Simulation summary

With r2SCAN+D3(BJ)-ATM, we obtain for C2BrNO in P-1, triclinic a unit cell volume (Z = 2) of 191.2 Å³. With r2SCAN meta-GGA, we obtain for Cu4Cd2SnSiS2Se6 in Cm, monoclinic a unit cell volume of 723.7 Å³, a number of atoms in the cell of 32 and a volume per atom of 22.61 Å³. Calculations on wurtzite cadmium(II) selenide in P63mc, hexagonal with LAK yield a unit cell volume (Z = 2) of 121.9 Å³. With SG4, we obtain for Ca2Zn2SiAs in P-6m2, hexagonal a unit cell volume of 124.8 Å³ and a number of formula units Z of 1. With r2SCAN meta-GGA, we obtain for KLi5Sn2 in R-3m a unit cell volume (hexagonal axes) of 549.6 Å³, a number of formula units Z of 3 and a volume per atom of 22.90 Å³. With r2SCAN+rVV10, we obtain for calcium perrhenate in P-3m1, trigonal a unit cell volume (11 atoms) of 169.8 Å³. Calculations on Sc2Cu2In in P4/mbm, tetragonal with r2SCAN meta-GGA yield a unit cell volume of 179.6 Å³ and a number of atoms in the cell of 10. With r2SCAN meta-GGA, we obtain for chlorargyrite (silver monochloride) a unit cell volume (Z = 4) of 170.6 Å³ and a volume per atom of 21.32 Å³.